{"compound": "WFe4NiAl4", "space_group": "R-3m", "method": "r2SCAN", "unit cell volume (hexagonal axes) [Å³]": 357.3, "number of formula units Z": 3, "volume per atom [Å³]": 11.91}
{"compound": "MoSe3", "space_group": "P6322", "method": "r2SCAN", "cell volume (8 atoms) [Å³]": 186.9}
{"compound": "NbBr4Cl", "space_group": "P-1", "method": "r2SCAN+rVV10", "unit cell volume [Å³]": 358.8, "number of formula units Z": 2}
{"compound": "MgCd2S3", "space_group": "No. 71", "method": "r2SCAN", "unit-cell volume [Å³]": 233.8, "number of formula units Z": 2}